Simulation summary

formula & space group & system & functional & result & experiment \\
\hline
La$_{3}$Mn$_{2}$Sb$_{3}$O$_{14}$ & R-3m & (10-14) face, terminated by half a plane of O over 2 O and LaMn$_{2}$Sb, from the bulk band edges & r2SCAN+U & surface ionization energy 4.94 eV & - \\
YTe$_{2}$Se & Cmcm & - & r2SCAN+rVV10 & absorption cross section per unit volume of a small sphere in water from 400 to 700 nm 27 μm²/μm³; absorption cross section per unit volume of a small sphere in water from 700 to 1350 nm 1.1 μm²/μm³ & - \\
K$_{2}$ZnSiTe$_{4}$ & I-42m & - & r2SCAN+rVV10 & bulk modulus B$_{0}$ 24 GPa & - \\
Ba$_{2}$AgZn$_{3}$Ga$_{4}$ & P-4m2 & - & DFT (r2SCAN) & interband ε$_{2}$ at 3 eV 12; interband ε$_{2}$ at 5 eV 5.4 & - \\
Y$_{2}$AuGa$_{3}$ & Cm & - & DFT (r2SCAN) & single-crystal elastic constant C11 158 GPa; single-crystal elastic constant C12 65.3 GPa; single-crystal elastic constant C13 39.9 GPa; single-crystal elastic constant C22 164 GPa; single-crystal elastic constant C23 64.0 GPa; single-crystal elastic constant C33 158 GPa & - \\
hexagonal molybdenum diselenide (0001) deposited on monoclinic aluminum niobate (001) & - & - & r2SCAN+rVV10 with HSE06 band edges & barrier height for holes going from the film to the substrate 3.02 eV; barrier height for electrons going from the substrate to the film -0.699 eV & - \\
FeNi$_{3}$ & I4/mmm & (213) face & DFT (r2SCAN) & surface energy 2.48 J/m² & - \\
HgPdS$_{2}$ & C2/c & - & r2SCAN+rVV10 & m$_{e}$* 0.37 m0 & - \\
CsSrVSe$_{4}$ & P2$_{1}$/m & - & r2SCAN+rVV10 & m$_{h}$* along b 0.43 m0; a-axis hole effective mass 2.9 m0; out-of-plane hole effective mass (⊥ ab) 34 m0 & - \\
AgMg$_{2}$GaSe$_{4}$ & I-42m & - & PET-OMat-S (machine-learned potential) & lowest optical-branch frequency at the BZ center (negative for an imaginary mode) 44.41 cm⁻¹; average lattice thermal conductivity at 300 K 2.322 W m-1 K-1; κ$_{lat}$ ⊥ c at 300 K 2.336 W m-1 K-1; lattice thermal conductivity κ$_{L}$ along c at 300 K 2.296 W m-1 K-1; average lattice thermal conductivity of the isotopically pure crystal at 300 K 2.357 W m-1 K-1 & - \\
Cs$_{2}$Ag$_{2}$TiS$_{4}$ & P4$_{2}$/mcm & - & r2SCAN+rVV10 & mean phonon frequency ⟨ω⟩ for Cs atoms 60 cm⁻¹; mean phonon frequency ⟨ω⟩ for Ag atoms 81 cm⁻¹; mean phonon frequency ⟨ω⟩ for Ti atoms 288 cm⁻¹; mean phonon frequency ⟨ω⟩ for S atoms 230 cm⁻¹ & - \\
CuSbSe & Pbcn & - & hybrid DFT (HSE06) & calculated smallest direct gap 0.53 eV & - \\
Si$_{2}$H$_{2}$Cl$_{4}$ & P2$_{1}$/c & - & HSE06+BSE & lowest direct exciton binding energy 1.942 eV; excitation energy of the lowest-lying bright excitonic state 3.971 eV; n at 589 nm including e–h interaction 1.754 & - \\
barium magnesium tantalate & P-3m1 & - & DFT (r2SCAN) & ΔE$_{hull}$ 0.0 meV/atom; E$_{coh}$ 6.60 eV per atom; ρ$_{calc}$ 7.61 g/cc; formation energy with SOC -3.309 eV per atom & density = 7.636 g/cm³ (1:2 ordered hexagonal perovskite, theoretical density from lattice parameters) \\
D019 Fe3Ga & P63/mmc & - & PBEsol+DMFT & largest long-lived d-shell local moment in the paramagnetic state 1.477 μB; largest instantaneous d-shell moment m$_{inst}$ 2.189 μB; mass enhancement m*/m 3.773 & - \\
Bi$_{2}$CuMnSe$_{5}$ & Cmc2$_{1}$ & - & r2SCAN+rVV10 & Bi 6s partial density of states at the Fermi level per eV per Bi atom 0.009; Bi 6p partial density of states at the Fermi level per eV per Bi atom 0.048; Cu 3d partial density of states at the Fermi level per eV per Cu atom 0.46; Mn 3d partial density of states at the Fermi level per eV per Mn atom 0.38; Se 4p partial density of states at the Fermi level per eV per Se atom 0.41 & - \\
Ti$_{2}$MnPt$_{9}$ & P4/mmm & - & DFT (r2SCAN) & magnitude of the spin contribution to the manganese magnetic moment in the presence of SOC 4.21 μB & - \\
ceria (CeO2) & Fm-3m & holes & PBEsol on HSE06 bands & energy of the highest-frequency phonon mode 70 meV & - \\
CaSn$_{2}$Te$_{3}$ & P-3m1 & - & r2SCAN+rVV10 & m* of holes parallel to the (001) plane 0.11 m0; hole effective mass along [001] 0.39 m0 & - \\
cinnabar (mercury sulfide) & - & (11-20) in-plane biaxial strain of -0.8% & rVV10 & lowest optical-branch frequency at the BZ center (negative for an imaginary mode) 35.80 cm⁻¹ & - \\
BaGeTeO$_{6}$ & P312 & - & DFT (r2SCAN) & E(VB) − E(VB−1) 0.03 eV & - \\
Ba$_{2}$ScGaSnO$_{3}$ & P4/nmm & - & DFT (r2SCAN) & net spin moment 0.00 Bohr magnetons per atom & - \\
ZrTiSbP & P-6m2 & - & DFT (r2SCAN) & calculated electronic band gap 0.00 eV & - \\
anatase TiO2 & I41/amd & - & optB88-vdW & harmonic average of the effective mass of holes over crystal directions 1.466 m0 & hole mass = 0.8 m_e (anatase) \\